The (10-11) surface plane of trigonal LuMgCuAs<sub>2</sub> (space group P3m1) was studied in r2SCAN (remark: may be polar), where its surface energy γ equals 0.67 J/m^2.
Within r2SCAN, the (113) surface of Fe7Ni5 (space group P4/mmm) is found to have a surface energy γ of 2.33 J/m^2.
The (001) surface of Sc6Rh5Ge (space group Immm) (6.8 Å film) was studied in HSE03 (remark: doubtful: it includes the strain energy of another functional's geometry), where its surface energy γ equals 1.61 J/m^2.
Within r2SCAN+rVV10, the (112) surface plane of tetragonal Co<sub>2</sub>SnBr<sub>6</sub> (space group I4mm) (remark: perhaps lowered by a distortion) is found to have a surface energy γ of 0.23 J/m^2.
The (10-11) surface of SrOs2O6 (space group P-31m) (6.8 Å film) was studied in HISS+SOC (remark: doubtful: it includes the strain energy of another functional's geometry), where its surface energy γ equals 0.52 J/m^2.
Within r2SCAN+U, the (100) surface plane of triclinic Na<sub>3</sub>CoO<sub>3</sub> (space group P-1) (terminated by Na over Na and 2 O) is found to have a surface energy γ of 0.56 J/m^2.
The (100) surface of Ni2NbSn (space group Fm-3m) (ending in half a plane of Ni over NbSn) was studied in r2SCAN, where its surface energy γ equals 1.93 J/m^2.
The (11-1) surface plane of monoclinic MgNbF<sub>6</sub> (space group C2/m) (terminated by a half layer of F over F) was studied in r2SCAN, where its surface energy γ equals 0.33 J/m^2.
Within r2SCAN+rVV10, the (10-11) surface plane of rhombohedral AgCSO<sub>3</sub>F<sub>3</sub> (space group R-3) (terminated by F over AgO) is found to have a surface energy γ of 0.21 J/m^2.
Within rev-vdW-DF2, the (001) surface plane of tetragonal Mg<sub>4</sub>ScSe<sub>5</sub> (space group I4/mmm) (13.7 Å film) (remark: doubtful: it includes the strain energy of another functional's geometry) is found to have a surface energy γ of 0.51 J/m^2.
The (101) surface plane of tetragonal ZrCoNiGaAl<sub>4</sub> (space group I4mm) was studied in r2SCAN, where its surface energy γ equals 1.87 J/m^2.
The (100) surface of Zn6S5Te (space group C2) (17.4 Å film) was studied in Stillinger-Weber (force field), where its surface energy γ equals 1.11 J/m^2.